Calculated properties

La$_2$TmCuS$_5$ [No. 36] by r2SCAN meta-GGA -> unit cell volume 784.1 Å³, number of atoms in the cell 36
Mg5SiSb [P4/mmm] by r2SCAN meta-GGA -> unit cell volume 156.4 Å³, number of atoms in the cell 7
SnSiP$_2$ [No. 122] by HSE03 -> unit cell volume 343.0 Å³, number of formula units Z 4
Tb$_6$MgO$_6$Cl$_8$ [No. 164] by r²SCAN+rVV10 -> unit cell volume (21 atoms) 416.9 Å³